| formula | space group | theory | total magnetic moment per atom [μ_B/atom] |
|---|---|---|---|
| FeCoIr | I4mm | r²SCAN | 2.0 |
| SrCo(SeO4)2 | R-3 | r²SCAN+U | 0.2 |
| Ca2Th4P5 | R-3m | r²SCAN | 0.0 |
| CsLa2Ir6Al2As4 | I4/mmm | r²SCAN | 0.0 |